First-principles data

We ran r²SCAN on trigonal Pt2HfO6 (space group P-31m, No. 162) and found that its number of electrons in occupied 5d states per Pt atom is 7.6, its band center ε_5d − E_VBM of occupied Pt states is -3.77 eV, its number of electrons in occupied 5d states per Hf atom is 1.6, its band center ε_5d − E_VBM of occupied Hf states is -4.22 eV, its number of electrons in occupied 2p states per O atom is 4.9 and its band center ε_2p − E_VBM of occupied O states is -3.84 eV. When rhombohedral Tl2CdMnCl6 (space group R-3, No. 148) is calculated with r2SCAN+U+rVV10, the number of electrons in occupied 6s states per Tl atom is 2.0, the band center ε_6s − E_VBM of occupied Tl states is -3.34 eV, the number of electrons in occupied 6p states per Tl atom is 0.7, the number of electrons in occupied 4d states per Cd atom is 10, the band center ε_4d − E_VBM of occupied Cd states is -7.54 eV and the number of electrons in occupied 3d states per Mn atom is 5.2. We ran r2SCAN+rVV10 on monoclinic Rb2Cd2Po2S (space group C2/m, No. 12) and found that its number of electrons in occupied 3p states per S atom is 5.4 and its band center ε_3p − E_VBM of occupied S states is -1.41 eV. We ran r²SCAN on rhombohedral Y3MnAu5 (space group R-3, No. 148) and found that its number of electrons in occupied 4d states per Y atom is 2.2, its barycentre of the filled part of the Y 4d band referenced to the Fermi energy is -2.81 eV, its number of electrons in occupied 3d states per Mn atom is 5.4, its barycentre of the filled part of the Mn 3d band referenced to the Fermi energy is -3.55 eV, its number of electrons in occupied 5d states per Au atom is 9.6 and its barycentre of the filled part of the Au 5d band referenced to the Fermi energy is -5.06 eV. When monoclinic La12Co5S (space group C2/m, No. 12) is calculated with r2SCAN+rVV10, the number of electrons in occupied 5d states per La atom is 2.3, the barycentre of the filled part of the La 5d band referenced to the Fermi energy is -1.55 eV, the number of electrons in occupied 4f states per La atom is 0.2, the barycentre of the filled part of the La 4f band referenced to the Fermi energy is -1.45 eV, the number of electrons in occupied 3d states per Co atom is 7.9 and the barycentre of the filled part of the Co 3d band referenced to the Fermi energy is -1.71 eV. We ran r²SCAN on tetragonal La2Au4Sn3Ge (space group P-4m2, No. 115) and found that its number of electrons in occupied 5s states per Sn atom is 1.5, its barycentre of the filled part of the Sn 5s band referenced to the Fermi energy is -7.78 eV, its number of electrons in occupied 5p states per Sn atom is 2.9, its barycentre of the filled part of the Sn 5p band referenced to the Fermi energy is -3.29 eV, its number of electrons in occupied 4s states per Ge atom is 1.6 and its barycentre of the filled part of the Ge 4s band referenced to the Fermi energy is -8.30 eV. When SrZnGa2Ge (space group Imm2) is calculated with r²SCAN, the number of electrons in occupied 4s states per Ge atom is 1.4, the barycentre of the filled part of the Ge 4s band referenced to the Fermi energy is -8.97 eV, the number of electrons in occupied 4p states per Ge atom is 3.4 and the barycentre of the filled part of the Ge 4p band referenced to the Fermi energy is -3.22 eV. We ran r²SCAN on tetragonal Rh5AgIn4 (space group P4/mmm, No. 123) and found that its number of electrons in occupied 4d states per Rh atom is 8.5, its barycentre of the filled part of the Rh 4d band referenced to the Fermi energy is -2.18 eV, its number of electrons in occupied 4d states per Ag atom is 9.8, its barycentre of the filled part of the Ag 4d band referenced to the Fermi energy is -4.17 eV, its number of electrons in occupied 5s states per In atom is 1.0 and its barycentre of the filled part of the In 5s band referenced to the Fermi energy is -6.76 eV. We ran r²SCAN on Gd2SiO4Te (space group Pbcm) and found that its number of electrons in occupied 5d states per Gd atom is 1.4, its band center ε_5d − E_VBM of occupied Gd states is -4.71 eV, its number of electrons in occupied 4f states per Gd atom is 7.1, its band center ε_4f − E_VBM of occupied Gd states is -5.34 eV, its number of electrons in occupied 3p states per Si atom is 0.9 and its band center ε_3p − E_VBM of occupied Si states is -6.87 eV. We ran r²SCAN on CrRh5Al4 (space group P4/mmm) and found that its number of electrons in occupied 3d states per Cr atom is 4.8, its barycentre of the filled part of the Cr 3d band referenced to the Fermi energy is -1.96 eV, its number of electrons in occupied 4d states per Rh atom is 8.5, its barycentre of the filled part of the Rh 4d band referenced to the Fermi energy is -3.29 eV, its number of electrons in occupied 3p states per Al atom is 2.0 and its barycentre of the filled part of the Al 3p band referenced to the Fermi energy is -4.62 eV. We ran r²SCAN on monoclinic KH2Cl3 (space group C2/c, No. 15) and found that its number of electrons in occupied 3p states per K atom is 6.0, its band center ε_3p − E_VBM of occupied K states is -11.33 eV, its number of electrons in occupied 1s states per H atom is 0.5, its band center ε_1s − E_VBM of occupied H states is -4.69 eV, its number of electrons in occupied 3p states per Cl atom is 5.5 and its band center ε_3p − E_VBM of occupied Cl states is -1.21 eV. When Co2Sn3Se3 (space group R-3) is calculated with r²SCAN, the number of electrons in occupied 3d states per Co atom is 8.0, the band center ε_3d − E_VBM of occupied Co states is -1.56 eV, the number of electrons in occupied 5s states per Sn atom is 1.6, the band center ε_5s − E_VBM of occupied Sn states is -7.05 eV, the number of electrons in occupied 5p states per Sn atom is 2.3 and the number of electrons in occupied 4p states per Se atom is 4.4. We ran r²SCAN on Zr2Ti4Au3N3 (space group C2/c) and found that its number of electrons in occupied 2p states per N atom is 4.1 and its barycentre of the filled part of the N 2p band referenced to the Fermi energy is -5.36 eV. We ran r²SCAN on trigonal PtCuGa (space group P3m1, No. 156) and found that its number of electrons in occupied 5d states per Pt atom is 9.0, its barycentre of the filled part of the Pt 5d band referenced to the Fermi energy is -3.85 eV, its number of electrons in occupied 3d states per Cu atom is 9.7, its barycentre of the filled part of the Cu 3d band referenced to the Fermi energy is -3.14 eV, its number of electrons in occupied 4s states per Ga atom is 1.2 and its barycentre of the filled part of the Ga 4s band referenced to the Fermi energy is -7.50 eV. We ran r²SCAN on Ta5AlSi2 (space group I4/mcm) and found that its number of electrons in occupied 5d states per Ta atom is 4.1, its barycentre of the filled part of the Ta 5d band referenced to the Fermi energy is -2.54 eV, its number of electrons in occupied 3p states per Al atom is 2.4, its barycentre of the filled part of the Al 3p band referenced to the Fermi energy is -2.95 eV, its number of electrons in occupied 3p states per Si atom is 2.9 and its barycentre of the filled part of the Si 3p band referenced to the Fermi energy is -4.37 eV. We ran r2SCAN+rVV10 on GaNb4Te4Se4 (space group F-43m) and found that its number of electrons in occupied 4s states per Ga atom is 1.1, its band center ε_4s − E_VBM of occupied Ga states is -7.43 eV, its number of electrons in occupied 4p states per Ga atom is 1.9, its number of electrons in occupied 4d states per Nb atom is 4.1, its band center ε_4d − E_VBM of occupied Nb states is -2.37 eV and its number of electrons in occupied 5s states per Te atom is 1.7.